Simulation summary

## AlGa₄Zn₃Ca₂ (P4̄m2)
r2SCAN results
mean Bader effective charge QB of Ca: 1.39 e
mean Bader effective charge QB of Zn: -0.34 e
mean Bader effective charge QB of Ga: -0.74 e
mean Bader effective charge QB of Al: 1.21 e

## Al₂NiLu (Cmcm)
r2SCAN results
mean Bader effective charge QB of Lu: 1.51 e
mean Bader effective charge QB of Ni: -3.20 e
mean Bader effective charge QB of Al: 0.84 e

## MgAg (Pnma)
r2SCAN results
mean Bader effective charge QB of Mg: 1.51 e
mean Bader effective charge QB of Ag: -1.51 e

## Ni₄Ca₃B₄N₃ (I4/mmm)
r2SCAN results
mean Bader effective charge QB of Ca: 1.46 e
mean Bader effective charge QB of Ni: -0.13 e
mean Bader effective charge QB of B: 0.63 e
mean Bader effective charge QB of N: -2.14 e

## AlCo₄Hf (F4̄3m)
r2SCAN results
mean Bader effective charge QB of Hf: 1.51 e
mean Bader effective charge QB of Co: -0.65 e
mean Bader effective charge QB of Al: 1.09 e

## Zn₂Ni (Cmcm)
r2SCAN results
mean Bader effective charge QB of Ni: -0.30 e
mean Bader effective charge QB of Zn: 0.15 e

## Pd9Cu2Au (P4/mmm)
r2SCAN results
mean Bader effective charge QB of Pd: -0.05 e
mean Bader effective charge QB of Cu: 0.32 e
mean Bader effective charge QB of Au: -0.15 e

## Ir₂Rh (P4/mmm)
r2SCAN results
mean Bader effective charge QB of Rh: 0.10 e
mean Bader effective charge QB of Ir: -0.05 e

## AlAgSrGe₂ (I4̄m2)
r2SCAN results
mean Bader effective charge QB of Sr: 1.39 e
mean Bader effective charge QB of Ag: -0.38 e
mean Bader effective charge QB of Al: 1.38 e
mean Bader effective charge QB of Ge: -1.19 e

## C₇H₄N₂O₂S₂ (P2₁/c)
r2SCAN+rVV10 results
mean Bader effective charge QB of C: 0.09 e
mean Bader effective charge QB of H: 0.22 e
mean Bader effective charge QB of O: -0.49 e
mean Bader effective charge QB of N: -0.49 e
mean Bader effective charge QB of S: 0.22 e

## EuHI (P4/nmm)
r2SCAN+rVV10 results
mean Bader effective charge QB of Eu: 1.44 e
mean Bader effective charge QB of H: -0.71 e
mean Bader effective charge QB of I: -0.73 e

## InIrRuSc (Pmmm)
r2SCAN results
mean Bader effective charge QB of Sc: 1.60 e
mean Bader effective charge QB of Ru: -0.83 e
mean Bader effective charge QB of Ir: -1.32 e
mean Bader effective charge QB of In: 0.55 e

## MnV₂ (I4/mmm)
r2SCAN results
mean Bader effective charge QB of V: 0.42 e
mean Bader effective charge QB of Mn: -0.84 e

## BaPt2In3 (C2/m)
r2SCAN results
mean Bader effective charge QB of Ba: 1.29 e
mean Bader effective charge QB of Pt: -1.28 e
mean Bader effective charge QB of In: 0.42 e

## Sn₂PbBr₆ (R3̄m)
r2SCAN+rVV10 results
mean Bader effective charge QB of Pb: 1.18 e
mean Bader effective charge QB of Sn: 1.19 e
mean Bader effective charge QB of Br: -0.59 e

## SnCoZrLi (F4̄3m)
r2SCAN results
mean Bader effective charge QB of Li: 0.82 e
mean Bader effective charge QB of Zr: 1.25 e
mean Bader effective charge QB of Co: -1.23 e
mean Bader effective charge QB of Sn: -0.84 e

## CaLiP (Pnma)
r2SCAN results
mean Bader effective charge QB of Li: 0.85 e
mean Bader effective charge QB of Ca: 1.40 e
mean Bader effective charge QB of P: -2.26 e

## KCdAu3(CN)6 (P312)
r2SCAN results
mean Bader effective charge QB of K: 0.88 e
mean Bader effective charge QB of Cd: 1.43 e
mean Bader effective charge QB of Au: 0.34 e
mean Bader effective charge QB of C: 0.90 e
mean Bader effective charge QB of N: -1.46 e

## C₉H₁₂INO₃ (P2₁)
r2SCAN+rVV10 results
mean Bader effective charge QB of C: 0.19 e
mean Bader effective charge QB of H: 0.27 e
mean Bader effective charge QB of O: -1.28 e
mean Bader effective charge QB of N: -1.18 e
mean Bader effective charge QB of I: 0.10 e

## Ga₂Ni₄Ba₃ (C2/m)
r2SCAN results
mean Bader effective charge QB of Ba: 1.09 e
mean Bader effective charge QB of Ni: -0.68 e
mean Bader effective charge QB of Ga: -0.27 e

## Hf₃Gd₄O₁₂ (P1̄)
r2SCAN results
mean Bader effective charge QB of Gd: 2.15 e
mean Bader effective charge QB of Hf: 2.70 e
mean Bader effective charge QB of O: -1.39 e

## CaHfSe3 (P63/mmc)
r2SCAN+rVV10 results
mean Bader effective charge QB of Ca: 1.64 e
mean Bader effective charge QB of Hf: 2.01 e
mean Bader effective charge QB of Se: -1.21 e

## Bi₃Ba₄F₁₇ (P1)
r2SCAN results
mean Bader effective charge QB of Ba: 1.74 e
mean Bader effective charge QB of Bi: 2.28 e
mean Bader effective charge QB of F: -0.81 e

## Fe₃LiCl₉ (Cc)
r2SCAN+U+rVV10 results
mean Bader effective charge QB of Li: 0.90 e
mean Bader effective charge QB of Fe: 1.51 e
mean Bader effective charge QB of Cl: -0.60 e